Calculated properties

Q: What does r²SCAN give for Lu [R-3m, no. 166]?
A: The DOS at the Fermi level is 0.69 per eV per atom.

Task: estimate the r²SCAN result for MgRh3Ir2 intermetallic [C2/m, no. 12].
Answer: DOS at the Fermi level 0.93 per eV per atom

Task: estimate the r²SCAN result for La2PdSn2 intermetallic [C2/m, no. 12].
Answer: DOS at the Fermi level 0.58 per eV per atom

Q: What does r²SCAN give for V4MoFe3 [Pmmm]?
A: The DOS at the Fermi level is 0.73 per eV per atom.

Task: estimate the r²SCAN result for Tm15S22 [C2/m].
Answer: DOS at the Fermi level 0.062 per eV per atom

Q: What does r²SCAN give for La2Ag intermetallic [I4/mcm, no. 140]?
A: The DOS at the Fermi level is 1.17 per eV per atom.

Task: estimate the r²SCAN result for Ca3CuAl3Sn2 [P-62m].
Answer: DOS at the Fermi level 0.25 per eV per atom

Task: estimate the r²SCAN result for Ba2SrCaAu intermetallic [P4/mmm, no. 123].
Answer: DOS at the Fermi level 0.76 per eV per atom

Q: What does r²SCAN give for strontium aluminum silicide (Sr2AlSi3) [Imm2, no. 44]?
A: The DOS at the Fermi level is 0.36 per eV per atom.

Task: estimate the r²SCAN result for CaRh2Ga2 intermetallic [P4/mbm, no. 127].
Answer: DOS at the Fermi level 0.32 per eV per atom

Task: estimate the r²SCAN result for calcium platinum arsenide (CaPt2As2) [P4/nmm, no. 129].
Answer: DOS at the Fermi level 0.52 per eV per atom

Task: estimate the r2SCAN+rVV10 result for La5Sn2NTe [P4/mmm].
Answer: DOS at the Fermi level 0.86 per eV per atom

Task: estimate the r²SCAN result for Sr2MgIn8 intermetallic [P4/mmm, no. 123].
Answer: DOS at the Fermi level 0.46 per eV per atom

Task: estimate the r²SCAN result for ZrNbAl6 intermetallic [P4/mmm, no. 123].
Answer: DOS at the Fermi level 0.22 per eV per atom

Q: What does r²SCAN give for Hf4Zr3In intermetallic [Immm, no. 71]?
A: The DOS at the Fermi level is 0.98 per eV per atom.

Q: What does r²SCAN give for Zr2Cu2Zn [P4/mbm]?
A: The DOS at the Fermi level is 0.83 per eV per atom.

Q: What does r²SCAN give for La2Ni4Cu5 intermetallic [Fmmm, no. 69]?
A: The DOS at the Fermi level is 0.42 per eV per atom.

Task: estimate the r²SCAN result for Mg2Ag5Zn intermetallic [Pbam, no. 55].
Answer: DOS at the Fermi level 0.26 per eV per atom

Task: estimate the r²SCAN result for V2CoRh5 intermetallic [Pbam, no. 55].
Answer: DOS at the Fermi level 0.54 per eV per atom

Q: What does r²SCAN give for Sr3LaAl8 intermetallic [P3m1, no. 156]?
A: The DOS at the Fermi level is 0.50 per eV per atom.

Q: What does r²SCAN give for Ca3Cu4Sn4 intermetallic [Immm, no. 71]?
A: The DOS at the Fermi level is 0.46 per eV per atom.

Q: What does r²SCAN give for Ca3MgIn2 [Cmmm]?
A: The DOS at the Fermi level is 0.53 per eV per atom.

Q: What does r²SCAN give for Y4Pt3Cu intermetallic [Pm, no. 6]?
A: The DOS at the Fermi level is 0.61 per eV per atom.

Q: What does r2SCAN+rVV10 give for barium lanthanum telluride (Ba3LaTe4) [Cmmm, no. 65]?
A: The DOS at the Fermi level is 0.32 per eV per atom.